## monoclinic Pt4Si3Ge [No. 6], -2% strain applied along the [001] axis
WC results
calculated VBM–CBM gap: 0.00 eV

## monoclinic Ag2TeSeS2 [No. 9]
HSE06 results
calculated VBM–CBM gap: 1.89 eV

## rhombohedral Rb3Y3ThTe8 (rubidium yttrium thorium telluride) [No. 166]
r²SCAN+rVV10 results
calculated VBM–CBM gap: 1.62 eV

## tetragonal RbIF [No. 139]
DSH results
calculated VBM–CBM gap: 4.25 eV